First-principles data

[MS-PBEl] TaRu3 (P63/mmc): cell volume V (8 atoms) = 115.7 Å³
[DFT-PBEsol] Lu3TiO (Pm-3m): cell volume V (Z = 1) = 97.21 Å³, volume per atom = 19.44 Å³
[r2SCAN+rVV10] NdSmBr5 (P21/m): cell volume V = 422.0 Å³, number of atoms in the cell = 14
[PET-OMat-S (machine-learned potential)] GaAl2P2Sb (P3m1): cell volume V = 141.4 Å³, number of formula units Z = 1, volume per atom = 23.57 Å³
[DFT-HSE06] MnVO3 (P1): cell volume V (Z = 2) = 102.9 Å³
[r2SCAN+rVV10] RhNiCu3Al5 (P4mm): cell volume V (Z = 1) = 126.6 Å³, volume per atom = 12.66 Å³
[r2SCAN+rVV10] SbXe2F9 (Cc): cell volume V = 853.4 Å³, number of atoms in the cell = 48
[DFT-r2SCAN] Ta2WB2C2 (P-6m2): cell volume V (Z = 1) = 70.98 Å³, volume per atom = 10.14 Å³